Dy2Fe2Si2C (space group C2/m, no. 12) by DFT (r2SCAN) => minimum iron–carbon bond distance d_min 1.79 Å, minimum iron–silicon bond distance d_min 2.30 Å, minimum dysprosium–carbon bond distance d_min 2.57 Å
Cs2VCl6 (space group I4/mmm, no. 139) by r²SCAN+U+rVV10 => minimum vanadium–chlorine bond distance d_min 2.32 Å, minimum cesium–chlorine bond distance d_min 3.56 Å
CsAg2SbSe4 (space group I222, no. 23) by r²SCAN+rVV10 => minimum antimony–selenium bond distance d_min 2.50 Å, minimum silver–selenium bond distance d_min 2.53 Å, minimum cesium–selenium bond distance d_min 3.57 Å
Al3Sn(BO3)4 (space group R32, no. 155) by DFT (r2SCAN) => minimum boron–oxygen bond distance d_min 1.37 Å, minimum aluminum–oxygen bond distance d_min 1.87 Å, minimum tin–oxygen bond distance d_min 2.32 Å
Ca2Au4Ga3Sn (space group P-4m2, no. 115) by DFT (r2SCAN) => minimum gold–gallium bond distance d_min 2.49 Å, minimum gold–tin bond distance d_min 2.74 Å, minimum calcium–gold bond distance d_min 3.36 Å
CaZr2Zn9 (space group R-3m, no. 166) by DFT (r2SCAN) => Zn–Zn nearest-neighbor distance 2.57 Å, minimum zirconium–zinc bond distance d_min 2.98 Å, minimum calcium–zinc bond distance d_min 3.03 Å
Y6BSe3S2 (space group C2/m) by DFT (r2SCAN) => minimum yttrium–boron bond distance d_min 2.59 Å, minimum yttrium–sulfur bond distance d_min 2.78 Å, minimum yttrium–selenium bond distance d_min 2.88 Å
La3Ga2Si (space group Pnma, no. 62) by DFT (r2SCAN) => minimum gallium–silicon bond distance d_min 2.55 Å, minimum lanthanum–silicon bond distance d_min 3.10 Å, minimum lanthanum–gallium bond distance d_min 3.17 Å